Computed values

Compound	Symmetry	Method	Result
W3ZrS4Se4	P-6m2	optB88-vdW	unit-cell volume 249.8 Å³; number of formula units Z 1; volume per atom 20.82 Å³
PtSnMoS6	C2, monoclinic	r2SCAN+rVV10	unit-cell volume 377.1 Å³; number of atoms in the cell 18; volume per atom 20.95 Å³
LaBiSe3	Pnma, orthorhombic	DFT (PBE)	unit-cell volume (Z = 4) 577.6 Å³; volume per atom 28.88 Å³
K3Bi3Te2SSe3	Cm, monoclinic	HISS	unit-cell volume 768.9 Å³; number of formula units Z 2